Crystal, Symmetry, Case, Functional, Result
BaBe2MnF8, C2/m, -, r2SCAN+U shifted to the HSE06 gap, n_∞ 1.42; clamped-ion dielectric permittivity ε(∞) 2.00; optical constant n at 589 nm 1.42; long-wavelength Δn 0.016; double refraction for 589 nm light 0.016; constringence 100
RbLuP2O7, P21/c, -, r2SCAN, distance to the convex hull 0.0 meV atom⁻¹; cohesive energy E_c 5.79 eV per atom; crystallographic density D_x 4.17 g/cc
In2SeS, P2/m, -, r2SCAN, formation energy from the elements -0.7 eV per atom
C16H12N2, P21/c, -, r2SCAN+rVV10, principal EFG component V_zz at the N site -9.06 ×10²¹ V/m²; η of the EFG at N 0.16; N NQCC (absolute value) 4.48 MHz; highest N NQR frequency 3.54 MHz
Cd2Zn2S3Te, Amm2, at 4 GPa, LDA, volume 22 A^3/atom
CsMg4PAs2, P4/mmm, "(100) plane strained biaxially by +2%, remaining dimensions unchanged", LDA, theoretical band gap E_g 1.2 eV
ZrTi2Te4, C2/m, -, r2SCAN+rVV10, principal EFG component V_zz at the Zr site -8.40 ×10²¹ V/m²; η of the EFG at Zr 0.77; Zr NQCC (absolute value) 35.8 MHz; highest Zr NQR frequency 9.83 MHz; principal EFG component V_zz at the Ti site -2.77 ×10²¹ V/m²; η of the EFG at Ti 0.52
RbK(O2)3, C2/m, -, r2SCAN, distance to the convex hull 0.0 meV atom⁻¹; cohesive energy E_c 3.06 eV per atom; crystallographic density D_x 2.56 g/cc